HSE06 + SOC run on PdAu₂F₆ (space group #2) finished: σ/τ (undoped, 900 K) = 0.00012 ×10¹⁸ per Ω m s